* Sc$_7$Si$_2$Te$_2$ in No. 44: r²SCAN ρ$_{calc}$ 4.26 g cm⁻³
* CsFePO$_4$·6H$_2$O in No. 1: r²SCAN+U magnetization 0.18 T
* Hf2N2Se in P-3m1, at 300 K: r²SCAN lattice thermal conductivity (κ$_l$) along [100] 19 W/m-K, lattice thermal conductivity along the b axis 19 W/m-K, lattice thermal conductivity along [001] 7.8 W/m-K
* YPdCu$_4$ in No. 216: r²SCAN incompressibility 132 GPa
* CuTaO$_3$ in No. 12, (110)-oriented surface, outermost layer O, subsurface O and Cu, from the bulk band edges: r²SCAN CBM depth below vacuum 4.13 eV
* WNi6Zn in P4/mmm, +2% biaxial strain in the (001) plane, other dimensions held: r²SCAN lowest q = 0 optical phonon frequency ν$_{opt}$ (minus sign if imaginary) 128.6 cm-1
* MnIn$_2$IO$_8$ in No. 65: r²SCAN shortest Mn–O bond length 1.86 angstrom, shortest I–O bond length 1.88 angstrom, shortest In–O bond length 2.09 angstrom
* Rb$_2$IrH$_7$ in No. 15: r²SCAN cohesive energy including spin-orbit coupling 2.79 eV per atom
* Bi$_2$Cu$_5$B$_4$O$_{14}$ in No. 2: r²SCAN+U magnetic moment 0.04 μB/atom
* C$_9$H$_7$ClN$_2$S$_2$ in No. 4: r²SCAN+rVV10 elastic constant C$_{46}$ 0.7 GPa
* Ba2RhPt in Amm2: r²SCAN ρλ along the worst axis 64.8 ×10⁻¹⁶ Ω m²
* C$_8$H$_6$Br$_2$HgN$_4$ in No. 14, conduction electrons: HSE06 + SOC maximum PF/τ at room temperature 8.0 ×10¹⁰ W/(m K² s), maximum PF/τ at 600 K 9.9 ×10¹⁰ W/(m K² s), maximum PF/τ at 900 K 10 ×10¹⁰ W/(m K² s)
* Cu$_2$HfTe$_3$ in No. 12: r²SCAN + SOC (remark: The undoped crystal's own electrons and holes change the coefficient by 10 μV/K or more up to 10¹⁹ per cm³ at 300 K, up to 10¹⁹ at 600 K and up to 10²⁰ at 900 K, and the second set's often at heavier doping and lower temperature too. Those values, of which some even have their sign reversed, hang on the gap, and on giving electrons and holes the same relaxation time. r2SCAN usually makes a gap too narrow. HSE06 gives these bands a gap of 0.41 eV) intrinsic thermopower at room temperature 64 μV/K, intrinsic thermopower at 600 K 13 μV/K
* cubic Lu$_2$O$_3$, T = 600 K: r²SCAN lattice thermal conductivity 6.6 W/m-K, lattice thermal conductivity κ$_l$ in the absence of isotopic disorder 6.6 W/m-K, κ$_L$ at 100 nm grain size 4.2 W/m-K, lattice component of thermal diffusivity 2.3 mm²/s, isochoric volumetric heat capacity 2.81 MJ/(m³ K), heat-capacity-weighted anharmonic phonon linewidth as a percentage of frequency 2.9
* YAgIn in No. 62: r²SCAN ρλ along the worst axis 28.5 ×10⁻¹⁶ Ω m²
* Er3AsS2 in Immm: r²SCAN ρ$_{calc}$ 8.31 g cm⁻³, energy relative to competing phases 2 meV/atom, electronic density of states at the Fermi level N(E$_F$) 0.35 per eV per atom
* Y$_2$AuGa$_7$ in No. 99: r²SCAN σ$_{abs}$/V for a small spherical nanoparticle in water at λ = 400–700 nm 11 μm²/μm³, σ$_{abs}$/V for a small spherical nanoparticle in water at λ = 700–1350 nm 3.3 μm²/μm³
* PbTa$_2$V$_2$O$_{11}$ in No. 166, holes in the valence band: r²SCAN + SOC thermopower at room temperature for a doping level of 1e+18 cm⁻³ 636 μV/K, thermopower at room temperature for a doping level of 1e+19 cm⁻³ 438 μV/K, thermopower at room temperature for a doping level of 1e+20 cm⁻³ 246 μV/K, thermopower at room temperature for a doping level of 1e+21 cm⁻³ 123 μV/K
* Ba$_5$CrN$_5$ in No. 12: r²SCAN+rVV10 energy above the convex hull 0.0 meV/atom, energy of cohesion 4.52 eV per atom, ρ$_{calc}$ 5.00 g cm⁻³
* NbSb3(PO4)6 in R3: r²SCAN shear elastic modulus 30.4 GPa, Young's modulus E 78.5 GPa, Poisson ratio (ν) 0.29, ρ$_{calc}$ 3.62 g cm⁻³, hydrostatic bulk modulus 62.5 GPa, universal elastic anisotropy index 1.4
* Bi$_2$Te$_2$Se (0001)/BaMg$_2$Bi$_2$ (0001): r²SCAN+rVV10 work per unit area to separate the interface into two free surfaces 0.393 J/m², smallest cross-interface atomic separation 3.07 angstrom, interfacial dipole 0.0814 eV
* orthorhombic Gd$_2$TiO$_5$, temperature: 300, mass of: Gd, mass: 56.5: Boltzmann equation in r²SCAN+U, with Gd's mass set to 56.5 (remark: without scattering by spins) κ$_{ph}$ along b (300 K, Peierls–Boltzmann equation, r²SCAN+U, mass substitution on one element) 11.61 W/m-K, lattice thermal conductivity along the c axis at room temperature (BTE, r2SCAN+U, one element's mass altered) 6.29 W/m-K
* bismuth (0001)/hafnium diselenide (0001): r²SCAN+rVV10 smallest cross-interface atomic separation 3.50 angstrom, interfacial dipole -1.24 eV
* SrVO$_3$Cl in No. 62, T = 600 K: r²SCAN phonon thermal conductivity in the a direction inside one 100 nm grain 0.81 W/m-K, b-axis lattice thermal conductivity of a single 100 nm grain 2.7 W/m-K, c-axis κ$_{ph}$ within one 100 nm crystallite 0.86 W/m-K
* LaYO2(O2) in Cm, at 600 K: r²SCAN median free path ℓ of the phonons that carry heat 14 nm, median heat-carrier speed 3.1 km/s, median phonon lifetime (heat-carrying modes) 4.4 ps
* Rb$_2$ZrTe$_3$ in No. 14, (010)-oriented surface: r²SCAN surface formation energy 0.20 J/m²
* Co$_2$N in No. 115, double counting: fixed, bands: pbesol, kelvin: 600: PBEsol+DMFT at 600 K with a fixed double counting DMFT magnetic-ion character of the band-edge states (lesser of the two edge values, 0 if there is no gap or a broad band defines it) 0.00 %
* Er$_2$Rh$_3$Ge$_5$ in No. 15: r²SCAN per-atom electron population of the occupied Ge(4p) states 2.7, band center ε_4p − E$_F$ of occupied Ge states -3.92 eV
* C$_8$H$_{36}$N$_4$O$_{16}$P$_4$ in No. 2: r²SCAN+rVV10 shifted to the HSE06 gap long-wavelength refractive index 1.56, optical permittivity ε$_{opt}$ 2.43, real part of the complex refractive index at 589 nm 1.57, Δn (long-wavelength limit) 0.044, birefringence (λ = 589 nm) 0.045, Abbe number 75
* LaPdZnSi$_2$ in No. 119: r²SCAN per-atom electron population of the occupied Zn(3d) states 9.9, band center ε_3d − E$_F$ of occupied Zn states -7.79 eV, per-atom electron population of the occupied Si(3p) states 3.1, band center ε_3p − E$_F$ of occupied Si states -3.33 eV
* CdTe in No. 160: PBEsol lowest q = 0 optical phonon frequency ν$_{opt}$ (minus sign if imaginary) 20.76 cm-1
* HgZnTe2 in Pmn21, holes: HSE06 + SOC thermopower at 900 K for a doping level of 1e+18 cm⁻³ 474 μV/K, thermopower at 900 K for a doping level of 1e+19 cm⁻³ 368 μV/K, thermopower at 900 K for a doping level of 1e+20 cm⁻³ 198 μV/K, thermopower at 900 K for a doping level of 1e+21 cm⁻³ 74 μV/K